Simulation summary

crystal	space group	theory	width of the hyperbolic frequency range [eV]	average imaginary part of the interband relative permittivity (800–2500 nm)
Sr$_3$Ir$_2$In$_3$	#12	DFT-r2SCAN	0.00	32
TaV$_4$Mo$_5$	#123	DFT-r2SCAN	0.00	34